Simulation summary

compound  space group  functional  remark  result
Rh<sub>5</sub>Zn<sub>2</sub>GeB<sub>2</sub>  P4/mbm, #127  DFT-r2SCAN  -  shortest Rh–B bond length 2.14 Å; shortest Rh–Ge bond length 2.53 Å; shortest Zn–B bond length 2.63 Å
ordered In<sub>0.25</sub>Al<sub>0.75</sub>As  P-43m, #215  r²SCAN+rVV10  -  ΔH<sub>f</sub> -0.53 eV per atom
TiSn<sub>2</sub>O<sub>6</sub>(210)  P4<sub>2</sub>/mnm, #136  DFT-r2SCAN  may be polar  surface formation energy 1.40 J/m^2
Ni<sub>2</sub>RhPt<sub>8</sub>  P-1, #2  DFT-r2SCAN  -  DOS at E<sub>F</sub> with SOC 1.15 per eV per atom; E<sub>coh</sub> (SOC) 5.10 eV per atom
AgIn<sub>6</sub>Sn  P-1, #2  DFT-r2SCAN  -  interband part of Im ε(ω) at a photon energy of 3 eV 6.6; interband part of Im ε(ω) at a photon energy of 5 eV 2.2
SrFeGa<sub>4</sub>  Pmma, #51  DFT-r2SCAN  -  V<sub>zz</sub> at the Sr nucleus 2.03 ×10²¹ V/m²; η<sub>Q</sub>(Sr) 1; absolute value of eQV_zz/h at the strontium nucleus 15.0 MHz; highest Sr NQR frequency 2.28 MHz; V<sub>zz</sub> at the Fe nucleus -4.36 ×10²¹ V/m²; η<sub>Q</sub>(Fe) 0.53
CaInAlF<sub>6</sub>  P312, #149  DFT-r2SCAN  -  square of the largest thickness-shear coupling factor k 43.7 %; maximum e<sub>31</sub>,f 1.23 C/m²; energy-harvesting figure of merit FOM_max 16.5 GPa
UCd  P4/mmm  DFT-PBEsol  -  bulk modulus B<sub>0</sub> 87 GPa